Simulation summary

Within rev-vdW-DF2, triclinic C3Se8 (P-1, #2) is found to have a conventional cell volume (22 atoms) of 509.5 Å³ and a volume per atom of 23.16 Å³. Within DFT-r2SCAN, hexagonal FeGe (P6/mmm, #191) is found to have a conventional cell volume (Z = 3) of 88.51 Å³ and a volume per atom of 14.75 Å³. Within HSE06+D3, hexagonal lithium telluride Li2Te (P63/mmc, #194) is found to have a conventional cell volume of 124.4 Å³ and a number of formula units Z of 2. Within DFT-r2SCAN, tetragonal lanthanum actinium neptunium nitride LaAcNpN4 (I4mm, #107) is found to have a conventional cell volume of 235.3 Å³, a number of formula units Z of 2 and a volume per atom of 16.81 Å³. Within DFT-HSE06, orthorhombic Pt2IrZn intermetallic (Cmmm, #65) is found to have a conventional cell volume of 115.3 Å³ and a number of atoms in the cell of 8. SrLaFeTiO6 (F-43m) was studied in MACE-MPA-0 (machine-learned potential), where its conventional cell volume equals 494.5 Å³, its number of formula units Z equals 4 and its volume per atom equals 12.36 Å³. monoclinic scandium platinum silicide ScPt3Si2 (C2/m, #12) was studied in DFT-r2SCAN, where its conventional cell volume equals 576.4 Å³ and its number of atoms in the cell equals 36. Within DFT-r2SCAN, cubic MnGa4 intermetallic (Im-3m, #229) is found to have a conventional cell volume of 173.4 Å³ and a number of formula units Z of 2. orthorhombic Be4MgSe2S3 (Cmc21, #36) was studied in r2SCAN+rVV10, where its conventional cell volume equals 676.8 Å³ and its number of formula units Z equals 4. Within DFT-PBEsol, monoclinic Ti4Ir7Co intermetallic (C2/m, #12) is found to have a conventional cell volume (24 atoms) of 361.7 Å³. Within DFT-PBEsol, Hf3ZrCN3 (Immm) is found to have a conventional cell volume of 187.6 Å³ and a number of formula units Z of 2. SrMgZn2In2 (P-3m1) was studied in PET-OMat-S (machine-learned potential), where its conventional cell volume (6 atoms) equals 146.4 Å³. Within SG4, orthorhombic TaWIrCo5 intermetallic (Amm2, #38) is found to have a conventional cell volume (Z = 2) of 191.4 Å³. Ca4Mg4Si3Ge (I4mm) was studied in DFT-HSE06, where its conventional cell volume equals 562.8 Å³ and its number of formula units Z equals 2. Within r2SCAN+rVV10, triclinic C32H26O8 (P-1, #2) is found to have a conventional cell volume (66 atoms) of 592.7 Å³. Within DFT-HSE06, rhombohedral calcium mercury oxide Ca2HgO3 (R-3m, #166) is found to have a conventional cell volume (hexagonal axes, Z = 3) of 287.6 Å³.